Calculated properties

| Crystal | Space group | Case | Theory | Longest distance from Ge to its first shell of neighbours [Å] | Strain normal to the (001) plane [%] |
|---|---|---|---|---|---|
| Ge2STe3 | Cm | -0.8% biaxial strain in the (001) plane | r²SCAN+D3(BJ) | 2.254 | 0.013 |